Simulation summary

formula; functional; refractive index; optical birefringence; experimental value
beta-NaN3; r2SCAN, of the electrons alone, at long wavelengths; 1.507; 0.404; refractive index = 1.52 (along c), size of the birefringence = 0.36 (at 589 nm)